Simulation summary

| Compound | Space group | Method | Density [g/cm³] | Energy above competing phases [meV/atom] | Cohesive energy [eV/atom] | expt. |
|---|---|---|---|---|---|---|
| NaInGeSe4 | I222 | r²SCAN+rVV10 | 4.48 | 21 | 3.35 | - |
| 2H-silicon carbide | P63mc | r²SCAN+rVV10 | 3.23 | -314 | 6.58 | density = 3.2 g/cm³ (2H wurtzite, single crystal, X-ray density, X-ray diffraction); SiC (phase not stated): cohesive energy = 6.34 eV per atom (bulk 3D crystal) |